First-principles data

Ca4MgNb3N8 [R-3m, #166] by r2SCAN → bulk modulus 186 GPa